First-principles data

Cd7Sn (Fm-3m); rVV10; cell volume V 772.1 Å³; number of atoms in the cell 32